r2SCAN meta-GGA gives SrAg2Al5 (Immm) a reflectance at 450 nm of 65 %, a reflectance at 550 nm of 66 %, a reflectance at 633 nm of 60 % and a reflectance at 650 nm of 59 %.
r2SCAN meta-GGA gives Ir3Ni3Mn2 (Pmmm, No. 47) a reflectance at 450 nm of 66 %, a reflectance at 550 nm of 64 %, a reflectance at 633 nm of 65 % and a reflectance at 650 nm of 66 %.
r2SCAN meta-GGA predicts that Ti2Pt9Sn (P4/mmm) has a reflectance at 450 nm of 64 %, a reflectance at 550 nm of 63 %, a reflectance at 633 nm of 59 % and a reflectance at 650 nm of 58 %.
r2SCAN meta-GGA predicts that In3Ag12Cu (P4/mmm, No. 123) has a reflectance at 450 nm of 65 %, a reflectance at 550 nm of 83 %, a reflectance at 633 nm of 88 % and a reflectance at 650 nm of 88 %.